## CdInMn in Pmmm, No. 47
DFT-HSE06 results
mean atomic volume: 24 A^3/atom

## La₆SSb₃Se₂ in C2/m, No. 12
r²SCAN+rVV10 results
nearest-neighbour La–S distance: 3.03 Å
nearest-neighbour La–Se distance: 3.10 Å
nearest-neighbour La–Sb distance: 3.17 Å

## As₂MoSi₂Ta in P4mm, No. 99
WC results
mean atomic volume: 16 A^3/atom

## CIn₂NSc₄ in P3̄m1, No. 164
DFT-r2SCAN results
ΔEf: -1.0 eV atom⁻¹

## PuGa3 in R-3m
DFT-r2SCAN results
number of 4p electrons per gallium atom in filled states: 1.8
centre of gravity of the occupied Ga 4p states with respect to the Fermi energy: -2.94 eV

## Ba₂CuGa in R3m, No. 160
r²SCAN+rVV10 results
number of 4p electrons per gallium atom in filled states: 3.2
centre of gravity of the occupied Ga 4p states with respect to the Fermi energy: -1.54 eV

## F₃O₄SbSn₃ in R3, No. 146
DFT-r2SCAN results
ΔEf: -1.8 eV atom⁻¹

## Pb2Mg2SSe3 in P3m1
DFT-HSE06 results
theoretical density: 4.896 g/cm3
mean NN distance: 2.641 Å
lattice constant a: 4.191 Å
unit-cell edge length c: 16.32 Å
average Mg-site bond length (4 nearest neighbors): 2.558 Å

## BeCu₂S₄Zr in Ama2, No. 40
DFT-PBEsol results
energy relative to the I4̄2m ordering: -36.28 meV atom⁻¹

## GeS₃Sc₈Se₄ in R3̄m, No. 166
DFT-r2SCAN results
Sc-3d N(EF) per eV per Sc atom: 0.79
Ge-4s N(EF) per eV per Ge atom: 0.005
Ge-4p N(EF) per eV per Ge atom: 0.086
Se-4p N(EF) per eV per Se atom: 0.069
S-3p N(EF) per eV per S atom: 0.037

## zinc indium telluride in P4̄2m, No. 111
r²SCAN+rVV10 shifted to the HSE06 gap results
refractive index n (λ → ∞): 2.94
ε_inf: 8.64
real part of the complex refractive index at 589 nm: 3.46
static electronic birefringence: 0.064
birefringence value (Δn) at λ = 589 nm: 0.196
threshold energy for direct absorption of 1 per micrometer: 1.59 eV

## Al₅CoNb in P4/mmm, No. 123
PET-OMat-S (machine-learned potential) results
ΔEf: -0.4 eV atom⁻¹